| Formula | Symmetry | Functional | Result |
|---|---|---|---|
| orthorhombic TiMo3 | Immm | PET-OMat-S (machine-learned potential) | unit-cell volume 126.1 Å³; number of formula units Z 2 |
| Ti2VZn | Cmmm | HSE06 | unit-cell volume 123.3 Å³; number of atoms in the cell 8 |
| orthorhombic Sb3AsS6 | Pmc21 | SevenNet-l3i5+D3(BJ) (machine-learned potential) | unit-cell volume (20 atoms) 455.1 Å³ |
| hexagonal Ba3SrCa2O6 | P-62m | rigid-ion Morse (force field) | unit-cell volume (Z = 1) 210.6 Å³ |
| monoclinic Li2CoP4O12 | P2/c | HSE06 | unit-cell volume 520.2 Å³; number of formula units Z 2; volume per atom 13.69 Å³ |
| tetragonal Pd8Sn | I4/mmm | optPBE-vdW | unit-cell volume (Z = 2) 287.4 Å³; volume per atom 15.97 Å³ |
| trigonal WTaS3Te | P3m1 | PBE+D3(BJ) | unit-cell volume (Z = 1) 117.1 Å³ |
| rhombohedral TbTlSe2 | R-3m | PBEsol | unit-cell volume (hexagonal axes, Z = 3) 335.5 Å³ |
| tetragonal BeP2O4F4 | I-42d | r2SCAN | unit-cell volume 680.2 Å³; number of formula units Z 4 |
| CoOsAl2 | P4/mmm | PBEsol | unit-cell volume (4 atoms) 50.16 Å³; volume per atom 12.54 Å³ |
| monoclinic Cd3Ga2SnO8 | Cm | SevenNet-0 (machine-learned potential) | unit-cell volume 374.4 Å³; number of formula units Z 2 |
| rhombohedral NaInF4 | R-3m | SCAN | unit-cell volume (hexagonal axes, 18 atoms) 224.9 Å³ |
| tetragonal Fr2RbZrOF5 | I4mm | r2SCAN | unit-cell volume (Z = 2) 436.8 Å³ |
| tetragonal La2AlTe | P4/mmm | HSE06 | unit-cell volume 133.0 Å³; number of atoms in the cell 4; volume per atom 33.25 Å³ |
| tetragonal YOBr (yttrium oxybromide) | P4/nmm | optB86b-vdW | unit-cell volume (Z = 2) 119.3 Å³; volume per atom 19.88 Å³ |
| K2Au2SnS4 | P-1 | RPBE | unit-cell volume 680.9 Å³; number of formula units Z 2 |